Compound; Space group; Theory; Result
Cu2InSe3; Cc, #9; r²SCAN; "zz component of the In electric-field-gradient tensor in its principal axis system 3.74 ×10²¹ V/m²; η of the EFG at In 0.96; modulus of the indium nuclear quadrupole coupling e²Qq/h 69.9 MHz; highest pure quadrupole resonance frequency of indium 10.7 MHz"
Cs2UB2O7; C2/c, #15; r²SCAN; "zz component of the B electric-field-gradient tensor in its principal axis system 2.95 ×10²¹ V/m²; η of the EFG at B 0.34; modulus of the boron nuclear quadrupole coupling e²Qq/h 2.89 MHz; highest pure quadrupole resonance frequency of boron 1.47 MHz"